With r2SCAN+U, we obtain for Ba2BiCoO6 (space group C2) a cell volume V (40 atoms) of 601.2 Å³.

Calculations on SrSnS2 (strontium tin sulfide) (space group P21/c, No. 14) with r2SCAN+D3(BJ)-ATM yield a cell volume V (16 atoms) of 417.5 Å³.